Simulation summary

| crystal | space group | functional | remark | total spin moment [μB/formula unit] |
|---|---|---|---|---|
| Fe₃CoB₂ | Fmm2 | DFT (r2SCAN) | - | 8.40 |
| Na5LiO3 | P-3m1 | DFT (r2SCAN) | - | 0.00 |
| CaBi₆S₉ | P3̄1m | r2SCAN+rVV10 | - | 0.00 |
| scheelite-type CaSeO₄ | - | DFT (r2SCAN) | - | 0.00 |
| Ca₂CoCuO₄ | Cmmm | DFT (PBEsol) | another spin order may be lower | 2.36 |
| CuTaO₃ | C2/m | r2SCAN+U+rVV10 | - | 0.00 |
| LaTi2FeO6 | R3 | vdW-DF-C09 | another spin order may be lower | 3.02 |
| L12 Ni3Fe | Pm-3m | DFT (r2SCAN) | - | 5.31 |